Computed values

Formula & Space group & Case & Functional & Result \\
\hline
TiSi2-type TiGe$_2$ & - & ε$_{biax}$ = +2% in the (100) plane & DFT-r2SCAN & electronic density of states near the Fermi level (within about 0.2 eV) 0.368 states/eV per atom; ΔE vs. the undeformed cell 11.52 meV/atom; average in-plane stress (tensile positive) 5.383 GPa \\
TiNbCN & I41md & (110) surface, 7.7 Å film & DFT-r2SCAN & electronic density of states near the Fermi level (within about 0.2 eV) 0.396 states/eV per atom \\